Computed values

Formula & Symmetry & Method & Result \\
\hline
LiV$_{2}$F$_{5}$ & Imm2 & r2SCAN+U & spin polarisation of the current along its most favourable direction 0.0 %; maximal altermagnetic spin-splitting energy 0.00 eV; average altermagnetic (AM) splitting of opposite-spin bands 0.000 eV; altermagnetic (AM) stabilisation energy ΔE = min(E$_{non}$-AM) − min(E$_{AM}$) -4.6 meV per magnetic atom \\
FeBr$_{3}$ (iron(III) bromide) & R$\bar{3}$ & r2SCAN+U+rVV10 & spin polarisation of the current along its most favourable direction 0.0 %; maximal altermagnetic spin-splitting energy 0.00 eV; average altermagnetic (AM) splitting of opposite-spin bands 0.000 eV \\
Mn$_{2}$AsF & P4/mmm & r2SCAN & spin polarisation of the current along its most favourable direction 6 %; maximal altermagnetic spin-splitting energy 3.11 eV; average altermagnetic (AM) splitting of opposite-spin bands 0.753 eV; altermagnetic (AM) stabilisation energy ΔE = min(E$_{non}$-AM) − min(E$_{AM}$) 38.2 meV per magnetic atom \\
CaFeN & P4$_{2}$/mmc & r2SCAN & spin polarisation of the current along its most favourable direction 0.0 %; maximal altermagnetic spin-splitting energy 0.00 eV; average altermagnetic (AM) splitting of opposite-spin bands 0.000 eV \\
CrVS$_{3}$ & P6$_{3}$22 & r2SCAN & spin polarisation of the current along its most favourable direction 0.0 %; maximal altermagnetic spin-splitting energy 0.00 eV; average altermagnetic (AM) splitting of opposite-spin bands 0.000 eV; altermagnetic (AM) stabilisation energy ΔE = min(E$_{non}$-AM) − min(E$_{AM}$) -51.3 meV per magnetic atom \\